DFT results

Within r²SCAN+U, Ni$_4$GeVO$_8$ in #119 is found to have a bulk/shear modulus ratio of 2.57, a longitudinal acoustic velocity of 7.34 km s⁻¹, a shear wave velocity of 3.71 km s⁻¹, a Debye sound velocity v$_D$ of 4.16 km s⁻¹, a T$_D$ of 574 K and a κ$_L$,min of 1.8 W/(m K).
La$_4$YMg$_5$ in #123 was studied in r2SCAN (remark: metallic, and in good metals electrons carry most of the heat), where its bulk/shear modulus ratio equals 1.71, its longitudinal acoustic velocity equals 3.87 km s⁻¹, its shear wave velocity equals 2.22 km s⁻¹, its Debye sound velocity v$_D$ equals 2.47 km s⁻¹, its T$_D$ equals 235 K and its κ$_L$,min equals 0.47 W/(m K).
Within r²SCAN+U, Li₂UBr₆ in C2/m is found to have a bulk/shear modulus ratio of 1.52, a longitudinal acoustic velocity of 2.28 km s⁻¹, a shear wave velocity of 1.35 km s⁻¹, a Debye sound velocity v$_D$ of 1.50 km s⁻¹, a T$_D$ of 143 K and a κ$_L$,min of 0.29 W/(m K).
Within r²SCAN+rVV10, InTeS in #14 is found to have a bulk/shear modulus ratio of 2.32, a longitudinal acoustic velocity of 3.27 km s⁻¹, a shear wave velocity of 1.71 km s⁻¹, a Debye sound velocity v$_D$ of 1.91 km s⁻¹, a T$_D$ of 188 K and a κ$_L$,min of 0.41 W/(m K).
Within r²SCAN+U, Fe7Ti5O18 in P1 is found to have a bulk/shear modulus ratio of 2.67, a longitudinal acoustic velocity of 7.67 km s⁻¹, a shear wave velocity of 3.83 km s⁻¹, a Debye sound velocity v$_D$ of 4.30 km s⁻¹, a T$_D$ of 584 K and a κ$_L$,min of 1.8 W/(m K).
Zr$_4$Mo$_3$ in #191 was studied in r2SCAN (remark: metallic, and in good metals electrons carry most of the heat), where its bulk/shear modulus ratio equals 3.56, its longitudinal acoustic velocity equals 5.07 km s⁻¹, its shear wave velocity equals 2.29 km s⁻¹, its Debye sound velocity v$_D$ equals 2.58 km s⁻¹, its T$_D$ equals 285 K and its κ$_L$,min equals 0.74 W/(m K).
Within r2SCAN, Sc$_3$Ru$_2$ in #139 (remark: metallic, and in good metals electrons carry most of the heat) is found to have a bulk/shear modulus ratio of 2.12, a longitudinal acoustic velocity of 5.23 km s⁻¹, a shear wave velocity of 2.82 km s⁻¹, a Debye sound velocity v$_D$ of 3.14 km s⁻¹, a T$_D$ of 355 K and a κ$_L$,min of 0.87 W/(m K).
Y$_8$GeAs$_3$Te$_4$ in #166 was studied in r²SCAN+rVV10 (remark: metallic, and in good metals electrons carry most of the heat), where its bulk/shear modulus ratio equals 1.55, its longitudinal acoustic velocity equals 4.81 km s⁻¹, its shear wave velocity equals 2.84 km s⁻¹, its Debye sound velocity v$_D$ equals 3.14 km s⁻¹, its T$_D$ equals 313 K and its κ$_L$,min equals 0.65 W/(m K).
Li$_2$SO$_4$ in #63 was studied in r2SCAN, where its bulk/shear modulus ratio equals 1.82, its longitudinal acoustic velocity equals 6.35 km s⁻¹, its shear wave velocity equals 3.57 km s⁻¹, its Debye sound velocity v$_D$ equals 3.98 km s⁻¹, its T$_D$ equals 555 K and its κ$_L$,min equals 1.7 W/(m K).
ZrMo2Al4 in I4/mmm was studied in r2SCAN (remark: metallic, and in good metals electrons carry most of the heat), where its bulk/shear modulus ratio equals 1.76, its longitudinal acoustic velocity equals 7.00 km s⁻¹, its shear wave velocity equals 3.98 km s⁻¹, its Debye sound velocity v$_D$ equals 4.42 km s⁻¹, its T$_D$ equals 519 K and its κ$_L$,min equals 1.3 W/(m K).
Within r2SCAN, MnNiCuAl in F-43m (remark: metallic, and in good metals electrons carry most of the heat) is found to have a bulk/shear modulus ratio of 2.41, a longitudinal acoustic velocity of 5.79 km s⁻¹, a shear wave velocity of 2.99 km s⁻¹, a Debye sound velocity v$_D$ of 3.35 km s⁻¹, a T$_D$ of 431 K and a κ$_L$,min of 1.2 W/(m K).
Within r2SCAN, PdCu6Sn in P-6m2 (remark: metallic, and in good metals electrons carry most of the heat) is found to have a bulk/shear modulus ratio of 3.80, a longitudinal acoustic velocity of 4.57 km s⁻¹, a shear wave velocity of 2.01 km s⁻¹, a Debye sound velocity v$_D$ of 2.27 km s⁻¹, a T$_D$ of 287 K and a κ$_L$,min of 0.86 W/(m K).